trigonal Sc15W8Ru24N12 (space group P-3, trigonal)
functional: r2SCAN
unit cell volume (Z = 1): 791.2 Å³

Ga2Al2SbPAs2 (space group Fmm2)
functional: PET-OMat-S (machine-learned potential)
cell volume V (32 atoms): 779.2 Å³

CePa4O10 (space group I4/mmm)
functional: r2SCAN
volume of the conventional unit cell (30 atoms): 407.4 Å³
volume per atom: 13.58 Å³

Ag2HgSnSe2Te2 (space group Fmm2)
functional: r2SCAN
cell volume V (Z = 4): 993.4 Å³
volume per atom: 31.04 Å³